Calculated properties

AgCoF6 in P-1, at 300 K by r2SCAN+U+rVV10 -> median group velocity of heat-carrying phonons along the direction of highest thermal conductivity 2.2 km s⁻¹, κ-weighted median phonon lifetime for transport along the most conductive direction 4.4 ps